First-principles data

We ran r2SCAN on Be₁₇W₂ (space group No. 166) and found that its W 5d projected DOS at the Fermi level (states/eV per W atom) is 1.47. We ran SG4 on CdMgPt₄La₄ (space group No. 12) and found that its average volume per atom is 23.1 Å³ per atom. As measured, CrGdO3 (Pnma) has a density of 7.662 g/cm³ (perovskite, from unit-cell volume). We ran r2SCAN+U+rVV10 on CrGdO₃ (space group No. 62) and found that its ρ_calc is 7.70 g/cc and its formation energy with respect to competing phases is -94 meV/atom. As measured, Hg0.2Cd0.8S (phase not stated) has a density of 5.492 g/cm³ (orthorhombic, X-ray density from lattice parameters). We ran r2SCAN on ordered Hg₀.₂Cd₀.₈S (space group No. 160) and found that its ρ_calc is 5.28 g/cc, its formation energy with respect to competing phases is 10 meV/atom and its cohesive energy is 2.64 eV/atom. When GaEr₂S (space group No. 63) is calculated with r2SCAN, the ρ_calc is 8.43 g/cc, the formation energy with respect to competing phases is 1 meV/atom and the density of states at the Fermi energy is 0.36 per eV per atom. When CuAg₂O₂ (space group No. 71) is calculated with r2SCAN+U, the resistivity–mean free path product along the worst axis is 209 ×10⁻¹⁶ Ω m². When Zn on Mg's site in Mg3Sb2 (space group P-3m1) (site 2d at 1/3 2/3 0.37, in the growth that favours it most) is calculated with r2SCAN+rVV10 with HSE06 band edges, the formation energy at the VBM for charge state 0 is 0.00 eV. We ran PBEsol on ordered Cs₀.₆Li₀.₄I (space group No. 44) and found that its lowest zone-center optical phonon frequency (negative if imaginary) is 26.20 cm^-1, its ⟨ε_∞⟩ is 3.481 and its polarization-averaged long-wavelength refractive index is 1.866.